Calculated properties

Be₂GaRu (Fm-3m, no. 225) was studied in DFT-r2SCAN, where its density ρ equals 7.23 g/cm^3, its energy above the lowest-energy combination of other phases equals 296 meV per atom, its cohesive energy equals 4.29 eV atom⁻¹ and its DOS(E_F) equals 0.36 per eV per atom.
Within r²SCAN, of the electrons alone, at long wavelengths, ClO₄Ta (Cc, no. 9) is found to have a birefringence δ of 0.100 and a n of 2.076.
Within r²SCAN+rVV10, Ca₃CdS₄ (C2/m, no. 12) is found to have a calculated E_g of 3.15 eV.
CuAu-ordered GaInP₂ (P-4m2, no. 115) (+3% biaxial strain in the (001) plane) was studied in GW (G0W0@PBEsol), where its calculated E_g equals 1.41 eV. As measured, unstrained GaInP2 (phase not stated) has a band gap of 1.8 eV.
rock-salt BaS (start: r²SCAN) was studied in GW (G0W0@r²SCAN), where its calculated E_g equals 3.87 eV. Measurements on it find a band gap of 3.8 eV (rock salt, indirect).
Within DFT-r2SCAN, AgBaF₄ (I4/mcm, no. 140) is found to have a magnetic moment per atom of 0.00 μB per atom.
Within PBE+D4, Ga₃InS₄ (P3m1, no. 156) is found to have a m_e* of 0.18 m_e.
CdInAlTe4 (Pc) was studied in DFT-r2SCAN, where its calculated E_g equals 1.68 eV.
Within RPBE, the (001) facet of Mg₂MnNi₂ (I4/mmm, no. 139) is found to have an E_ad of H using RPBE of 0.01 eV, a ΔE_ads(CO) at the RPBE level of -0.35 eV and a RPBE ΔΔE_ads (H − CO) of 0.36 eV.
Within DFT-r2SCAN, B₃CaSi (P4/mbm, no. 127) is found to have a cell volume per atom of 12.8 Å³/atom.
B-type Lu₂O₃ was studied in DFT-PBE, where its B_0 equals 154 GPa. In the lab, Lu2O3 (Mn2O3 type, Ia-3) shows a bulk modulus of 138.96 GPa (polycrystal, 293 K, isothermal, 96% dense, resonance).
PY (Fm-3m, no. 225) was studied in PET-OMat-S (machine-learned potential) (remark: without LO-TO splitting), where its highest phonon wavenumber at q = 0 (without LO–TO splitting) equals 220 cm⁻¹.